Within HSE06, the Pd-Au compound Pd3Au in Pmm2 (remark: doubtful: it includes the strain energy of another functional's geometry) is found to have an energy relative to the Pm-3m phase of 43.98 meV/atom.
Electrons in CaYBiSe4 in P2/m was studied in r2SCAN + spin-orbit coupling, where its thermopower S with 1e+18 carriers/cm³ at 600 K equals -575 uV/K, its thermopower S with 1e+19 carriers/cm³ at 600 K equals -377 uV/K, its thermopower S with 1e+20 carriers/cm³ at 600 K equals -184 uV/K and its thermopower S with 1e+21 carriers/cm³ at 600 K equals -44 uV/K.
Within r2SCAN, La5Ge6 (lanthanum germanide) in Cmmm is found to have a formation energy from the elements of -0.88 eV per atom.
Within r2SCAN, Ni3ZnB (nickel zinc boride) in Pmma is found to have an ε2 at 3 eV excluding the intraband (Drude) term of 12 and an ε2 at 5 eV excluding the intraband (Drude) term of 8.5.
Within r2SCAN+DMFT at 600 K with a fixed double counting, paramagnetic, with an assumed rate for phonons, the Co-Ni-Ga compound CoNiGa2 in P4/mmm (remark: with mostly assumed scattering) is found to have a DMFT-calculated specific electrical resistance at 600 K of 31 micro-ohm cm.
The (01-12) surface of PbPtF6 in R-3m (ending in F over 2 F, from the bulk band edges) was studied in r2SCAN, where its conduction band minimum below the vacuum level equals 6.01 eV.
Within r2SCAN, Mn5Si3-type Ti5Si3 is found to have a formation energy from the elements of -0.80 eV per atom. When it is measured, the formation enthalpy is -577.8 kJ/mol (hexagonal).
Within r2SCAN+rVV10, CeBr2Cl6 in C2/c is found to have a first-order pressure coefficient of the electronic gap of 69.2 meV/GPa, a computed dE_g/d ln V of -0.65 eV, a computed hydrostatic deformation potential of the lowest direct gap (dE/d ln V) of -0.67 eV and a bulk modulus (K) of 9.5 GPa.
Within r2SCAN, the Mg-Ag-Al compound MgAg5Al2 in I4/mmm is found to have a formation energy from the elements of -0.08 eV per atom.
the In0.375Ga0.625As0.375Sb0.625–AlSb0.875As0.125 heterointerface (substrate: GaSb(001)) was studied in HSE06 + spin-orbit coupling, where its conduction band step from In0.375Ga0.625As0.375Sb0.625 to AlSb0.875As0.125 equals 0.882 eV, its valence band step from AlSb0.875As0.125 to In0.375Ga0.625As0.375Sb0.625 equals 0.341 eV, its computed energy gap of In0.375Ga0.625As0.375Sb0.625 equals 0.284 eV and its computed energy gap of AlSb0.875As0.125 equals 1.51 eV.
CaMnB4 (calcium manganese boride) in Cmmm was studied in r2SCAN, where its magnitude of e²qQ/h at the Mn site equals 32.6 MHz and its position of the highest-frequency peak in the manganese NQR spectrum equals 9.75 MHz.
Within r2SCAN, the Zr-Ti-Bi compound Zr4TiBi in C2/c is found to have an average QTAIM charge of Zr of 0.47 e, an average QTAIM charge of Ti of -0.42 e and an average QTAIM charge of Bi of -1.45 e.
SrAl4S7 (strontium aluminum sulfide) in C2/c (+1% uniaxial strain along [010]) was studied in r2SCAN, where its lowest Γ-point phonon frequency excluding acoustic modes (imaginary reported as negative) equals 41.98 cm^-1, its relative permittivity εr (electronic contribution, averaged over directions) equals 4.111 and its n∞ (orientational average) equals 2.028.
Hf3Pd4Si4 in Immm (on the lattice of Nb3Pd4Si4) was studied in PET-OMat-S (machine-learned potential), where its G_Hill equals 88.81 GPa, its E_VRH equals 231.8 GPa, its VRH Poisson's ratio equals 0.305, its longitudinal wave velocity of the polycrystalline aggregate equals 5.510 km/s, its S-wave velocity of the polycrystalline material equals 2.917 km/s and its elastic Debye temperature θD equals 389.1 K.
Within HSEsol, Rb3AuSn4 in Pmmn is found to have a formation energy from the elements of -0.33 eV per atom.
Ag2NiFeF7 (silver nickel iron fluoride) in Imma was studied in HSE06, where its high-frequency dielectric constant ε∞ equals 2.70, its refractive index n equals 1.64, its optical birefringence equals 0.029, its normal-incidence reflectance below the band gap equals 0.059 and its electronic contribution to the polarizability equals 12.5 Å³ per formula unit.